Simulation summary

HSE06 run on Na3Sr3Sb2Bi (space group P-62m, hexagonal) finished: formation enthalpy = -0.9 eV per atom
BEEF-vdW run on Sr2Ca2Sb2Se (space group I4/mmm, tetragonal) finished: formation enthalpy = -1.2 eV per atom
r²SCAN+rVV10 run on PdInTe2 (space group P-3m1, trigonal) finished: formation enthalpy = -0.3 eV per atom
PBEsol run on LiNi5 (space group R32, rhombohedral) finished: formation enthalpy = 0.0 eV per atom